{"formula": "Mn₃WO₈", "sg": "P2, no. 3", "xc": "SevenNet-l3i5 (machine-learned potential)", "remark": "not the ground state", "volume of the unit cell (12 atoms) [Å³]": 130.0}
{"formula": "RaNaAgSiS4", "sg": "C2", "xc": "MS-B86bl", "unit cell volume (16 atoms) [Å³]": 403.2, "volume per atom [Å³]": 25.20}
{"formula": "CsPbYI₆", "sg": "P312, no. 149", "xc": "r2SCAN+rVV10", "cell volume V [Å³]": 449.8, "number of atoms in the cell": 9, "volume per atom [Å³]": 49.98}
{"formula": "AuAg₂Sn₃", "sg": "Cmmm, no. 65", "xc": "WC", "unit cell volume [Å³]": 255.5, "number of formula units Z": 2, "volume per atom [Å³]": 21.30}